When Li7BiS2 in I41md is calculated with r2SCAN+rVV10, the total magnetic moment is 0.00 μB per formula unit.
When Zr12PtC8Bi8 in R-3m is calculated with r2SCAN meta-GGA, the magnetic moment is 0.00 μB per formula unit.
When Ac2Ir3Ga5 in Ibam is calculated with r2SCAN meta-GGA, the magnetic moment per formula unit is 0.00 μB.
When Eu2Y3P4 (europium yttrium phosphide) in R-3m is calculated with r2SCAN meta-GGA (remark: the magnetic order is undecided), the magnetic moment is 14.89 μB/formula unit.